First-principles data

Within DFT (PBEsol), Ru2Cu (R32) is found to have a ρλ along the c-axis of 9.477 10⁻¹⁶ Ω m².
hexagonal GaN (101̄0) with a monoclinic Ni₃Sn₄ (100) overlayer was studied in r2SCAN+rVV10, where its shortest interatomic distance across the interface equals 1.90 Å.
Within DFT (r2SCAN), Ta₃SiN₄ (No. 221) is found to have a magnetic moment per atom of 0.0 μB per atom.
Sr₂CdO₃ (No. 71) was studied in DFT (r2SCAN), where its lowest q = 0 optical phonon frequency ν_opt (minus sign if imaginary) equals 65.11 cm-1, its average ε_∞ equals 4.135 and its static refractive index n(0) averaged over directions equals 2.034.
Within r2SCAN+rVV10, CsHgInI4 (P21/m) is found to have a Cs 5p orbital occupancy per atom of 6.0, a normalized first moment of the occupied Cs 5p projected density of states about the VBM of -7.66 eV, a Hg 5d orbital occupancy per atom of 10, a normalized first moment of the occupied Hg 5d projected density of states about the VBM of -4.38 eV, an In 5s orbital occupancy per atom of 1.1 and a normalized first moment of the occupied In 5s projected density of states about the VBM of -5.99 eV.
Within DFT (r2SCAN), LaPd₂Si₃ (No. 139) is found to have an unscreened Drude plasma frequency ħω_p of 4.19 eV, a minimum principal-axis bare plasma energy ħω_p,min of 2.59 eV, a lowest plasmon energy ħω_pl of 14.97 eV, a quasi-static Q_LSPR (−ε_1/ε_2) at 633 nm of 0.04, an absorptance averaged over the solar spectrum in the opaque limit of 43 % and a fraction of daylight transmitted by a 10-nm-thick film of 33 %.
Within DFT (r2SCAN), CoNiIr (Imm2) is found to have an absorption cross section per particle volume (C_abs/V) for a small sphere immersed in water, 400 to 700 nm of 10 μm²/μm³ and an absorption cross section per particle volume (C_abs/V) for a small sphere immersed in water, 700 to 1350 nm of 2.9 μm²/μm³.
Zn3MnFe8O16 (P-4m2) was studied in r2SCAN+U (remark: without LO-TO splitting), where its highest Γ-point phonon frequency equals 657 cm-1.